DFT results

According to HSE06, Pd9Al2Sn (P-3m1) (remark: doubtful: the cell and its end members may not have kept one structure) has a Pd3Sn–Pd3Al mixing energy (Pm-3m endmembers as reference) of 9.995 meV per atom.